Computed values

At the DFT-r2SCAN level, MnU2N3 in Immm shows an unscreened Drude ħω_p of 2.60 eV, a lowest of the three principal unscreened plasma energies of 1.66 eV, a first (lowest) plasmon energy of 14.56 eV, an absorptance averaged over the solar spectrum in the opaque limit of 57 %, a luminous transmittance of a 10 nm thick film of 43 % and a bandwidth of hyperbolic dispersion of 0.00 eV. At the DFT-r2SCAN level, Hf$_3$CuAl$_3$Si$_2$ in P$\bar{6}$2m shows an unscreened Drude ħω_p of 1.82 eV, a first (lowest) plasmon energy of 17.99 eV, an absorptance averaged over the solar spectrum in the opaque limit of 43 %, a luminous transmittance of a 10 nm thick film of 19 %, a bandwidth of hyperbolic dispersion of 0.00 eV and a mean interband ε″ (800–2500 nm) of 45.